DFT results

* Hf₃Zr₂NbN₆ (hafnium zirconium niobium nitride) in C2/m: r2SCAN unit cell volume (Z = 2) 279.1 Å³